Simulation summary

- AgNaSn2Br6 (space group R3): SevenNet-0 (machine-learned potential) cell volume V (hexagonal axes) 1029 Å³, number of formula units Z 3
- CaPb2Te3 (space group Immm): PET-OMAD-S (machine-learned potential) cell volume V 395.4 Å³, number of atoms in the cell 12
- Al8Ge (space group I4/mmm): PBEsol cell volume V 295.0 Å³, number of atoms in the cell 18
- SbBrF2 (space group C2): r2SCAN+D4 cell volume V (Z = 4) 353.6 Å³
- Bi2GaSbTe6 (space group Cm): r²SCAN cell volume V (20 atoms) 669.8 Å³
- HfWSe4 (space group P-3m1): vdW-DF3-opt2 cell volume V 266.3 Å³, number of atoms in the cell 12, volume per atom 22.19 Å³
- Na2LiCa6N3Se3 (space group C2/m): PET-MAD-S 1.6+D3(BJ) (machine-learned potential) cell volume V 580.5 Å³, number of atoms in the cell 30, volume per atom 19.35 Å³
- NbCuNi6 (space group Cmmm): HSE06 cell volume V (16 atoms) 182.6 Å³
- PtNiGe2 (space group Pmn21): r²SCAN cell volume V 119.9 Å³, number of formula units Z 2
- Zr4CN (space group Cmmm): r²SCAN cell volume V (Z = 2) 199.7 Å³
- barium disilicide (space group P6/mmm): r2SCAN+D3(BJ) cell volume V 74.51 Å³, number of formula units Z 1
- B5AlP5As (space group P3m1): PBEsol cell volume V 157.5 Å³, number of atoms in the cell 12